Computed values

* GeSi3O8 (space group Immm): DFT (PBEsol) unit cell volume 197.7 Å³, number of formula units Z 2
* BiSb3Te6 (space group Cm): PET-OMAD-S+D3(BJ) (machine-learned potential) unit-cell volume (Z = 2) 601.9 Å³
* Cs2PbO2 (space group P-1): DFT (PBEsol) unit cell volume (Z = 4) 556.7 Å³
* IrGe (space group P63/mmc): r2SCAN meta-GGA unit cell volume 64.84 Å³, number of atoms in the cell 4
* cubic GeS (space group Fm-3m): rev-vdW-DF2 unit cell volume 158.4 Å³, number of formula units Z 4
* NaMg4Ag5 (space group P4/mmm): r2SCAN meta-GGA cell volume 188.2 Å³, number of atoms in the cell 10
* Pt5Au (space group Cmmm): WC cell volume V (Z = 2) 186.2 Å³
* WMo5Pt2 (space group P-4m2): r2SCAN meta-GGA volume of the unit cell 124.1 Å³, number of atoms in the cell 8
* BaLaAu2Sn2 (space group P-3m1): r2SCAN meta-GGA conventional cell volume 174.4 Å³, number of formula units Z 1
* Tb2Pt3Cr3Te6 (space group P-3m1): r2SCAN meta-GGA conventional cell volume (14 atoms) 342.0 Å³
* CsRbSc2O4 (space group P-6m2): MACE-MPA-0 (machine-learned potential) unit cell volume 127.0 Å³, number of formula units Z 1
* AuCu2In2 (space group I4mm): DFT (PBEsol) unit cell volume 173.6 Å³, number of formula units Z 2
* 4Ha-TaSe2: rev-vdW-DF2 unit cell volume (12 atoms) 263.3 Å³
* P (space group I4/mmm): rev-vdW-DF2 unit-cell volume 31.09 Å³, number of atoms in the cell 2
* BaV10O15 (space group Cmce): r2SCAN+U volume of the unit cell (104 atoms) 1125 Å³
* Hf2V2SiGe (space group I4mm): r2SCAN meta-GGA cell volume 193.4 Å³, number of formula units Z 2
* YRu2NiGa4 (space group R-3m): r2SCAN meta-GGA unit-cell volume (hexagonal axes, Z = 3) 380.3 Å³
* LaYAgZn (space group P4mm): PET-MAD-S 1.6 (machine-learned potential) unit cell volume 100.0 Å³, number of atoms in the cell 4
* LiLaAl4Si4 (space group P-3m1): r2SCAN meta-GGA conventional cell volume (Z = 1) 204.7 Å³
* Ag3POSe3 (space group Cm): DFT (PBEsol) volume of the unit cell (16 atoms) 352.2 Å³
* Sn4Se3SC4N4F4 (space group Pm): rev-vdW-DF2 cell volume V 408.0 Å³, number of formula units Z 1
* Sr2BiNbO6 (space group R-3): r2SCAN meta-GGA volume of the unit cell (hexagonal axes, 30 atoms) 444.4 Å³
* NbSn4S6Se4 (space group P3m1): HSE06+D3(BJ) unit-cell volume 330.3 Å³, number of formula units Z 1, volume per atom 22.02 Å³
* Ni3Pt4Zn (space group I4/mmm): r2SCAN meta-GGA cell volume 214.1 Å³, number of formula units Z 2